Computed values

Calculations on beta-cristobalite SiO₂ [I4̄2d] (strained +1.2% in shear between [110] and [001]) with non-SCC DFTB (tight binding) yield a ΔE vs. the undeformed cell of 0.160 meV atom⁻¹ and a τ_shear of 0.306 GPa. Calculations on BaAgAuF₆ [C2] (strained +2.25% in shear between [001] and [010]) with vdW-DF-C09 yield a ΔE vs. the undeformed cell of -0.050 meV atom⁻¹ and a τ_shear of -0.039 GPa. Calculations on ZrSi2CGe2 [Imm2] (+3% biaxial strain in the (100) plane, other dimensions held) with r2SCAN (remark: doubtful) yield a ΔE vs. the undeformed cell of 23.82 meV atom⁻¹. Calculations on A-type La₂O₃ (uniaxial [112̄0] strain of -1.5%) with r2SCAN yield a ΔE vs. the undeformed cell of 1.046 meV atom⁻¹ and an applied uniaxial stress (σ > 0 for tension) of -1.358 GPa. With PET-MAD-S 1.6+D3(BJ) (machine-learned potential), we obtain for Ga4Al4Se7S [P3m1] (+3% biaxial strain in the (0001) plane) a ΔE vs. the undeformed cell of 15.52 meV atom⁻¹ and a mean in-plane stress (negative in compression) of 3.250 GPa. With r2SCAN, we obtain for RbBeCl3 [Cmc21] (+0.8% uniaxial strain along [001]) a ΔE vs. the undeformed cell of 0.188 meV atom⁻¹ and an applied uniaxial stress (σ > 0 for tension) of 0.278 GPa. With PBEsol, we obtain for Pd3Au3In2 [Pmmm] (-1.5% uniaxial strain along [001]) a ΔE vs. the undeformed cell of 0.757 meV atom⁻¹ and an applied uniaxial stress (σ > 0 for tension) of -0.924 GPa. Calculations on Ba₂HfS₂Se₂ [I4/mmm] (under biaxial strain of -1.2% in the (001) plane) with PBEsol yield a ΔE vs. the undeformed cell of 4.026 meV atom⁻¹ and a mean in-plane stress (negative in compression) of -1.940 GPa. With rVV10, we obtain for GaCl [Cmcm] (uniaxial [001] strain of +0.8%) a ΔE vs. the undeformed cell of 0.201 meV atom⁻¹ and an applied uniaxial stress (σ > 0 for tension) of 0.330 GPa. Calculations on Cu₂HgZrSe₂Te₂ [Fmm2] (under biaxial strain of +1% in the (100) plane) with Hartree-Fock yield a ΔE vs. the undeformed cell of 1.062 meV atom⁻¹ and a mean in-plane stress (negative in compression) of 0.526 GPa. Calculations on In₂Ga₃As₂Sb₃ [R3m] (ε_biax = +1% in the (101̄0) plane, all other strains zero) with r²SCAN0 yield a ΔE vs. the undeformed cell of 2.822 meV atom⁻¹ and a mean in-plane stress (negative in compression) of 1.513 GPa. Calculations on Ba₂SrCl₆ [P6̄2m] (strained +1.5% in shear between [11̄00] and [0001]) with PBEsol yield a ΔE vs. the undeformed cell of 0.378 meV atom⁻¹ and a τ_shear of 0.303 GPa.